Computed values

* Cs3Tb2Br9 (space group R-3c): r2SCAN+rVV10 (remark: 4f levels left out) formation energy relative to the convex hull 0.0 meV/atom, volumetric mass density 4.71 g/cm³
* Cs2Au2ZrTe4 (space group C222): r2SCAN+rVV10 formation energy relative to the convex hull 0.0 meV/atom, cohesive energy per atom 3.70 eV/atom, volumetric mass density 6.66 g/cm³, formation energy with SOC -0.893 eV/atom
* Tb3Ga2 (space group I4/mcm): r2SCAN formation energy relative to the convex hull 0.0 meV/atom, volumetric mass density 8.11 g/cm³
* Na3PaTi2S6 (space group C2/m): r2SCAN formation energy relative to the convex hull 19 meV/atom, cohesive energy per atom 4.73 eV/atom, volumetric mass density 4.05 g/cm³, formation energy with SOC -1.672 eV/atom
* Ba2Ca2BiSbS (space group I4mm): r2SCAN+rVV10 formation energy relative to the convex hull 0.0 meV/atom, cohesive energy per atom 4.07 eV/atom, volumetric mass density 4.80 g/cm³, formation energy with SOC -1.594 eV/atom
* CsLaNiBr6 (space group P312): r2SCAN+U+rVV10 formation energy relative to the convex hull 111 meV/atom, volumetric mass density 3.83 g/cm³
* Pb5S2I6 (space group C2/m): r2SCAN+rVV10 formation energy relative to the convex hull 0.0 meV/atom, cohesive energy per atom 3.06 eV/atom, volumetric mass density 6.65 g/cm³, formation energy with SOC -0.625 eV/atom; vs measured: density = 6.743 g/cm³ (monoclinic, calculated from X-ray cell)
* NaBiMn2Cl8 (space group P2/m): r2SCAN+U+rVV10 formation energy relative to the convex hull 25 meV/atom, volumetric mass density 3.52 g/cm³, formation energy with SOC -1.488 eV/atom
* Cs6Ag2Br3Cl (space group C2/m): r2SCAN+rVV10 formation energy relative to the convex hull 116 meV/atom, cohesive energy per atom 2.70 eV/atom, volumetric mass density 3.75 g/cm³
* Cs5CuP2 (space group P63/mmc): r2SCAN+rVV10 formation energy relative to the convex hull 0.0 meV/atom, cohesive energy per atom 2.28 eV/atom, volumetric mass density 4.28 g/cm³
* AgBiSnS4 (space group Imma): r2SCAN+rVV10 formation energy relative to the convex hull 26 meV/atom, cohesive energy per atom 3.46 eV/atom, volumetric mass density 5.52 g/cm³, formation energy with SOC -0.341 eV/atom
* LuAg(SO4)2 (space group P21/m): r2SCAN formation energy relative to the convex hull 0.0 meV/atom, cohesive energy per atom 4.90 eV/atom, volumetric mass density 5.00 g/cm³